compound	symmetry	case	functional	remark	result	experiment
MgInAlO$_{4}$	#160	-1% uniaxial strain along [1-100]	DFT-PBE	-	computed bandgap 2.66 eV	-
Be	#194	-	RPBE	-	DOS within ~0.2 eV of E$_{F}$ 0.059 states/eV per atom	-
antifluorite Li2Te	Fm-3m	-	PET-MAD-S 1.6 (machine-learned potential)	-	average lattice thermal conductivity at room temperature 8.734 W/m·K; Tr(κ$_{L}$)/3 at room temperature with zero isotopic mass variance 9.516 W/m·K	-
Pd$_{2}$Sn$_{4}$Sb$_{3}$	#166	no spin	DFT (r2SCAN)	-	theoretical density 7.66 g/cm3; E$_{coh}$ 3.38 eV per atom; electronic density of states at the Fermi level N(E$_{F}$) 0.451 per eV per atom	-
ScMoReOs	#216	-	DFT (r2SCAN)	-	theoretical density 13.75 g/cm3; E$_{compound}$ − E$_{competing}$ phases 125 meV per atom; E$_{coh}$ 6.51 eV per atom; electronic density of states at the Fermi level N(E$_{F}$) 0.213 per eV per atom	-
ordered Cd$_{0.5}$Zn$_{0.5}$Se$_{0.5}$Te$_{0.5}$	#156	-	DFT-PBEsol	-	cell volume per atom 28.1 A^3/atom	-
CoCuAl$_{3}$	#156	-	PET-OMat-S (machine-learned potential)	-	elastic modulus C$_{44}$ 76.76 GPa; polycrystalline Poisson's ratio ν (Hill average) 0.236; longitudinal acoustic velocity (polycrystalline average) 6.828 km s⁻¹; transverse elastic wave velocity in the polycrystal 4.013 km s⁻¹; θ$_{D}$ from elastic constants 546.7 K	-
YCuTe$_{2}$	#156	-	hybrid DFT (HSE06)	-	computed E$_{g}$^dir 2.13 eV	-
MgNiB	#62	-	DFT (r2SCAN)	-	width of the hyperbolic energy window 0.00 eV; CIELAB chroma 13; lightness in CIE L*a*b* colour space 81; a* -3; b* component in CIE L*a*b* color space 13; plasma energy (minimum over polarisation directions) 2.87 eV	-
TlSbF$_{6}$	#148	-	DFT (r2SCAN)	-	cell volume per atom 16.1 A^3/atom	-
SnSi3	P-4m2	-	PET-OMAD-S (machine-learned potential)	-	cell volume per atom 23.2 A^3/atom	-
HfNbSb	#62	-	DFT (r2SCAN)	-	heat of formation -0.49 eV per atom	-
GdPd$_{3}$As$_{2}$	#12	-	DFT (r2SCAN)	-	computed bandgap 0.00 eV	-
TlMgVO$_{4}$	#159	-	DFT (r2SCAN)	-	heat of formation -2.37 eV per atom	-
rhombohedral NaN$_{3}$	-	-	hybrid DFT (HSE06)	without LO-TO splitting	highest optical phonon frequency at Γ 2232 1/cm	-
TlCuTiTe$_{3}$	#11	-	DFT (r2SCAN)	-	theoretical density 6.93 g/cm3; E$_{compound}$ − E$_{competing}$ phases 5 meV per atom; E$_{coh}$ 3.47 eV per atom	-
PbF$_{2}$	#70	-	DFT-PBE	-	theoretical density 8.19 g/cm3; E$_{compound}$ − E$_{competing}$ phases 210 meV per atom; E$_{coh}$ 3.91 eV per atom	PbF2 (phase not stated): density 8.4 g/cm³, cohesive energy 3.51 eV per atom (heats of formation)
KLu$_{2}$AuO$_{4}$	#164	gap: HSE06, wavelength: 589, thickness: 500	r²SCAN+rVV10 with independent particles and HSE06's gap, at long wavelengths	-	zero-frequency IPA refractive index n(0) 2.12; long-wavelength birefringence in the independent-particle approximation 0.136	-
MoVC$_{2}$	#166	-	optB88-vdW	-	DOS within ~0.2 eV of E$_{F}$ 0.589 states/eV per atom; average electron speed at the Fermi level 4.944 10⁵ m/s	-
MgCd(BF$_{4}$)F$_{3}$	#148	-	hybrid DFT (HSE06)	-	computed bandgap 7.74 eV	-
ordered Al$_{0.75}$Ga$_{0.25}$Sb	#215	-	DFT-PBEsol	-	cell volume per atom 29.2 A^3/atom	-
Ti$_{2}$VB$_{6}$	#166	-	PET-OMAD-S (machine-learned potential)	-	cell volume per atom 8.1 A^3/atom	-
MgHfO$_{3}$	#148	-	r²SCANh	-	computed bandgap 6.54 eV	-
K$_{4}$ZnAs$_{2}$	#166	at 0.5 GPa	DFT (r2SCAN)	-	volume strain ε$_{V}$ -2.781 %	-